Computed values

Q: What does TASK give for AsMgPSn (Cc)?
A: The hole mass (harmonic mean over directions) is 0.331 m_e.

Task: estimate the PBEsol result for ordered Cs<sub>0.5</sub>Rb<sub>2.5</sub>AuC<sub>4</sub>N<sub>4</sub> (P1) (remark: doubtful).
Answer: hole mass (harmonic mean over directions) 7.989 m_e

Q: What does r²SCAN give for NaCd2InS4 (I-42m)?
A: The hole mass (harmonic mean over directions) is 0.526 m_e.

Task: estimate the vdW-DF3-opt1 result for ordered Hg<sub>0.5</sub>Mg<sub>0.5</sub>C<sub>2</sub>N<sub>2</sub>S<sub>2</sub> (I-4) (remark: doubtful: it relaxed to a cell whose proportions differ from the given one's by over 8%).
Answer: hole mass (harmonic mean over directions) 2.754 m_e

Q: What does LDA give for BrCsO<sub>6</sub>Ti (P312) (remark: doubtful)?
A: The hole mass (harmonic mean over directions) is 3.058 m_e.

Task: estimate the PBEsol result for AlGeP (P3m1).
Answer: hole mass (harmonic mean over directions) 0.160 m_e, shear modulus (Hill average) 46.90 GPa, Young's modulus (Hill average) 117.6 GPa, elastic constant C11 151.6 GPa and elastic constant C12 48.80 GPa

Task: estimate the BEEF-vdW result for HfSn2S4Se2 (P-3m1).
Answer: hole mass (harmonic mean over directions) 0.492 m_e

Task: estimate the WC result for Mg<sub>3</sub>SeTe<sub>2</sub> (Cc) (remark: doubtful).
Answer: hole mass (harmonic mean over directions) 0.543 m_e